First-principles data

Crystal  Space group  Functional  Result
SrN2  C2/c  DFT-r2SCAN  C46 25.5 GPa
Ag2BaGeSe2S2  C2  r²SCAN+rVV10 and r²SCAN  C11 83.9 GPa; C12 27.8 GPa; C13 36.0 GPa; C22 53.0 GPa; C23 29.9 GPa; C33 83.7 GPa
CuYBaTe3  Cmcm  r²SCAN+rVV10  C44 8.6 GPa; C55 24.7 GPa; C66 35.8 GPa
AlScLa2O6  P2_1/c  DFT-r2SCAN  C44 102 GPa; C55 106 GPa; C66 93.0 GPa; C15 -0.6 GPa; C25 9.7 GPa; C35 -11.4 GPa
MgBaH4  Cmcm  DFT-r2SCAN  C11 79.7 GPa; C12 4.3 GPa; C13 31.7 GPa; C22 81.5 GPa; C23 6.2 GPa; C33 95.1 GPa
ZnBeSe2  Cm  DFT-r2SCAN  C11 141 GPa; C12 31.8 GPa; C13 43.0 GPa; C22 130 GPa; C23 49.3 GPa; C33 128 GPa
Cd3MgTe4  Amm2  r²SCAN+rVV10 and r²SCAN  C44 18.9 GPa; C55 19.0 GPa; C66 7.9 GPa
WLaO4F  C2/m  DFT-r2SCAN  C44 9.3 GPa; C55 22.6 GPa; C66 5.0 GPa; C15 13.3 GPa; C25 -2.2 GPa; C35 1.4 GPa
Ca2RhSi  R3m  r²SCAN+rVV10  C11 82.1 GPa; C12 46.2 GPa; C13 15.5 GPa; C33 42.4 GPa; C44 6.2 GPa; C14 3.0 GPa
Mg(BF4)2  C2/m  r²SCAN+rVV10  C11 60.1 GPa; C12 23.5 GPa; C13 10.0 GPa; C22 107 GPa; C23 14.4 GPa; C33 20.2 GPa
ZrZn2F8  C2/m  DFT-r2SCAN  C46 2.3 GPa
BaSeO4  P2_1/c  DFT-r2SCAN  C46 -4.5 GPa
Ga6AgCa2  C2/m  DFT-r2SCAN  C44 32.7 GPa; C55 29.5 GPa; C66 23.8 GPa; C15 7.8 GPa; C25 0.4 GPa; C35 -0.7 GPa
Gd2Cr2C3  C2/m  DFT-r2SCAN  C46 19.4 GPa
Al2GaCuRh2Hf3  Amm2  DFT-r2SCAN  C44 82.7 GPa; C55 103 GPa; C66 104 GPa
Pd4MgBa2Ge3  P-4m2  DFT-r2SCAN  C11 108 GPa; C12 56.9 GPa; C13 66.3 GPa; C33 84.3 GPa; C44 36.0 GPa; C66 11.5 GPa